Within r²SCAN with HSE06's shift, amorphous IZO (In:Zn = 77:23) (remark: a learned potential made the glass) is found to have a refractive index at 633 nm of 2.155.

amorphous zinc gallium tungsten oxide (Zn0.79Ga0.15W0.06O1.195) was studied in r²SCAN with HSE06's shift (remark: a learned potential made the glass), where its refractive index at 633 nm equals 2.040.

Within r²SCAN with HSE06's shift, amorphous aluminum zinc oxide (Zn/(Al+Zn) = 0.36) (remark: a learned potential made the glass) is found to have a refractive index at 633 nm of 1.750.

amorphous B0.566C0.145N0.289:H (24 at.% H, density 2.698 g/cm³) was studied in r²SCAN with HSE06's shift (remark: a learned potential made the glass; this method failed a lab check: refractive index), where its refractive index at 633 nm equals 2.595.

amorphous SiN0.149 (density 2.238 g/cm³) was studied in r²SCAN with HSE06's shift (remark: a learned potential made the glass; this method failed a lab check: refractive index), where its refractive index at 633 nm equals 3.865.

amorphous Si0.812N0.188:H (31 at.% H, density 2.288 g/cm³) was studied in r²SCAN with HSE06's shift (remark: a learned potential made the glass; this method failed a lab check: refractive index), where its refractive index at 633 nm equals 3.300.

amorphous Si0.511C0.278N0.211:H (10 at.% H, density 2.580 g/cm³) was studied in r²SCAN with HSE06's shift (remark: a learned potential made the glass; this method failed a lab check: refractive index), where its refractive index at 633 nm equals 2.531.

amorphous zinc magnesium indium tungsten oxide (Mg/(Zn+Mg+In+W) = 0.17, In/(Zn+Mg+In+W) = 0.15, W/(Zn+Mg+In+W) = 0.14) was studied in r²SCAN with HSE06's shift (remark: a learned potential made the glass), where its refractive index at 633 nm equals 2.029.

amorphous In49Sn36Ga15 oxide was studied in r²SCAN with HSE06's shift (remark: a learned potential made the glass), where its refractive index at 633 nm equals 2.098.

amorphous tin gallium indium zinc oxide (Ga/(Sn+Ga+In+Zn) = 0.2, In/(Sn+Ga+In+Zn) = 0.17, Zn/(Sn+Ga+In+Zn) = 0.06) was studied in r²SCAN with HSE06's shift (remark: a learned potential made the glass), where its refractive index at 633 nm equals 2.058.

Within r²SCAN with HSE06's shift, amorphous In66Sn24Ge10 oxide (remark: a learned potential made the glass) is found to have a refractive index at 633 nm of 2.088.

amorphous ITO (In:Sn = 65:35) was studied in r²SCAN with HSE06's shift (remark: a learned potential made the glass), where its refractive index at 633 nm equals 2.109.